First-principles data

NpTe$_3$(010) (#63) was studied in r2SCAN+rVV10, where its surface energy γ equals 0.2 J/m2.
Within r2SCAN+D4+SOC, CsAcTe$_2$(11$\bar{2}$0) (#166) (4.8 Å thick film) (remark: doubtful: it includes the strain energy of another functional's geometry) is found to have a surface energy γ of 0.4 J/m2.
Within r2SCAN+rVV10, MgIn$_3$N$_4$(331) (#215) is found to have a surface energy γ of 1.6 J/m2.
Mg$_4$ZnSn$_3$(110) (#123) (9.1 Å thick film) was studied in DFT-r2SCAN, where its surface energy γ equals 0.5 J/m2.
Within vdW-DF-cx, MgZrCo(001) (#63) (11.9 Å thick film) is found to have a surface energy γ of 1.9 J/m2.
Within DFT-r2SCAN, the (010) surface of Ba4Ce2In2O11 (Pm) is found to have a surface energy γ of 0.8 J/m2.
The (101) surface of Hf4ZrC4 (I4/m) (ending in Hf over C and Hf) was studied in DFT-r2SCAN, where its surface energy γ equals 2.7 J/m2.
V$_{10}$Mn(010) (#12) (terminated by V$_{10}$Mn over V$_{10}$Mn) was studied in DFT-r2SCAN, where its surface energy γ equals 2.5 J/m2.
Within DFT (LDA), CoTiTe(110) (#216) (spin-restricted) is found to have a surface energy γ of 0.9 J/m2.
wurtzite aluminum arsenide(10$\bar{1}$0) was studied in r2SCAN+rVV10, where its surface energy γ equals 0.9 J/m2.
BaPbHgO$_2$Br$_2$(010) (#8) (8.2 Å thick film) was studied in DFT-r2SCAN, where its surface energy γ equals 0.4 J/m2.
The (211) surface of NaAu3O4 (Pm-3n) was studied in DFT-r2SCAN, where its surface energy γ equals 0.6 J/m2.